Computed values

- C$_{4}$H$_{9}$PO$_{4}$Te [Pc]: MACE-MPA-0+D3(BJ) (machine-learned potential) unit cell volume (38 atoms) 465.8 Å³
- RbGdNb$_{2}$O$_{7}$ [P4/mmm]: PBE+U volume of the conventional unit cell (Z = 1) 172.5 Å³, volume per atom 15.68 Å³
- Ca2ZnNAs [P21/m]: r2SCAN meta-GGA unit cell volume 196.6 Å³, number of atoms in the cell 10
- TaPbS2 [P63/mmc]: PET-OMAD-S (machine-learned potential) cell volume 170.1 Å³, number of atoms in the cell 8
- In$_{4}$P$_{2}$Te$_{2}$Se [Imm2]: r²SCAN+rVV10 unit-cell volume 538.2 Å³, number of atoms in the cell 18
- Zn3InGaO6 [R3m]: GGA-PBEsol cell volume (hexagonal axes) 389.6 Å³, number of formula units Z 3
- IrMn$_{3}$Ag$_{2}$ [Pm]: HSE06 hybrid DFT (remark: doubtful) conventional cell volume (6 atoms) 97.91 Å³, volume per atom 16.32 Å³
- rock-salt CaSe [Fm-3m]: HSEsol unit cell volume (8 atoms) 203.5 Å³
- TiNbSi$_{4}$C$_{6}$ [Pmm2]: GGA-PBEsol unit-cell volume 136.1 Å³, number of formula units Z 1
- KMgRhCl$_{6}$ [P312]: r2SCAN meta-GGA volume of the unit cell 239.7 Å³, number of atoms in the cell 9, volume per atom 26.64 Å³
- Co$_{3}$CdN [Pm-3m]: r2SCAN meta-GGA volume of the conventional unit cell (5 atoms) 55.75 Å³
- ZrNi$_{2}$Si$_{3}$ [I4/mmm]: r2SCAN meta-GGA unit-cell volume 334.6 Å³, number of atoms in the cell 24
- marcasite-type ruthenium diantimonide: r²SCAN+rVV10 volume of the unit cell (6 atoms) 127.9 Å³
- GeSi3O8 [Pmmm]: rigid-ion Morse (force field) unit cell volume 103.4 Å³, number of formula units Z 1
- Na3TeO4Cl [P-43m]: HSE06 hybrid DFT unit cell volume 162.9 Å³, number of formula units Z 1
- Hf$_{4}$NiPd$_{7}$Sn$_{4}$ [P-43m]: r²SCAN+rVV10 volume of the conventional unit cell 274.3 Å³, number of formula units Z 1, volume per atom 17.14 Å³
- Cu$_{2}$BI$_{5}$ [C2]: HSE06+D3 cell volume V (Z = 2) 461.4 Å³
- ordered Cd$_{0.5}$Mg$_{0.5}$S [P3m1]: PBE+D3(BJ) (remark: doubtful: the cell isn't fully relaxed) volume of the conventional unit cell 192.3 Å³, number of atoms in the cell 8, volume per atom 24.04 Å³
- BaHf15O31 [P1]: r2SCAN meta-GGA cell volume 565.9 Å³, number of atoms in the cell 47, volume per atom 12.04 Å³
- ZrIrCuAl [P-43m]: r2SCAN meta-GGA volume of the unit cell (Z = 4) 250.6 Å³
- NiCu$_{2}$ [Fm-3m]: MACE-MPA-0 (machine-learned potential) conventional cell volume (Z = 4) 168.9 Å³, volume per atom 14.08 Å³
- HfZrSi4 [Amm2]: r2SCAN meta-GGA conventional cell volume 197.6 Å³, number of formula units Z 2, volume per atom 16.47 Å³
- Eu$_{2}$MgZnAl$_{6}$ [C222]: GGA-PBEsol conventional cell volume 414.7 Å³, number of atoms in the cell 20
- Cd$_{2}$SSe [R-3m]: GGA-PBEsol unit cell volume (hexagonal axes) 253.0 Å³, number of formula units Z 3